First-principles data

Task: estimate the DFT-PBEsol result for the (211) VMo surface (No. 221).
Answer: specific surface energy 3.25 J m-2

Task: estimate the DFT-r2SCAN result for the (001) Ti2VAl surface (No. 63).
Answer: specific surface energy 2.07 J m-2

Q: What does HISS+SOC give for the (11-20) surface of LiLuSTe (P3m1) (6.1 Å film) (remark: doubtful: it includes the strain energy of another functional's geometry)?
A: The specific surface energy is 0.68 J m-2.

Q: What does DFT-r2SCAN give for the (100) Nb6NiCu surface (No. 200)?
A: The specific surface energy is 2.46 J m-2.